Simulation summary

crystal; symmetry; method; d_min(Pt–first shell) [Å]; d_max from Pt to its first coordination shell [Å]
Pt2Ni3Al5; P2/m; r2SCAN; 2.582; 2.997